First-principles data

Compound; Space group; Functional; Result
SnZnO2; P4/nmm; DFT (LDA); "volume of the unit cell 108.9 Å³; number of formula units Z 2; volume per atom 13.61 Å³"
SnGe3; R3m; DFT-r2SCAN; "volume of the unit cell (hexagonal axes) 310.3 Å³; number of formula units Z 3"
Ca3BN3; P4/mmm; DFT-PBEsol; volume of the unit cell (7 atoms) 100.3 Å³
ScSb; Pm-3m; DFT-r2SCAN; "volume of the unit cell 47.44 Å³; number of formula units Z 1; volume per atom 23.72 Å³"
Rb2SiS3; C2/m; r2SCAN+rVV10; "volume of the unit cell 696.5 Å³; number of formula units Z 4"
ordered Ca0.5Sr0.5TiO3; P4/mmm; SevenNet-0+D3(BJ) (machine-learned potential); "volume of the unit cell 117.8 Å³; number of atoms in the cell 10"
rock salt cadmium oxide; -; LDA+U; "volume of the unit cell 99.50 Å³; number of atoms in the cell 8"
Ti2Ta3Mo4; I4/mmm; DFT-r2SCAN; "volume of the unit cell 299.0 Å³; number of formula units Z 2"
AgCd5; I4/mcm; DFT-HSE06; "volume of the unit cell (Z = 4) 540.7 Å³; volume per atom 22.53 Å³"
SrZnSeTe; R3m; DFT-PBE; "volume of the unit cell (hexagonal axes) 332.3 Å³; number of formula units Z 3"
Sc6ZnS2; P-6; DFT-r2SCAN; volume of the unit cell (Z = 1) 171.2 Å³
B2 YZn; Pm-3m; DFT-r2SCAN; volume of the unit cell (Z = 1) 45.14 Å³
Ta29AsN50; Cm; DFT-r2SCAN; "volume of the unit cell 2042 Å³; number of atoms in the cell 160"
L12-ordered Pt3Ni; -; DFT-PBEsol; "volume of the unit cell 55.91 Å³; number of formula units Z 1; volume per atom 13.98 Å³"
Zn6Mn2As2Te5; P42/nmc; r2SCAN+rVV10; volume of the unit cell (Z = 2) 759.0 Å³
gallium(III) selenide; Cmc21; vdW-DF-cx; "volume of the unit cell 487.8 Å³; number of atoms in the cell 20"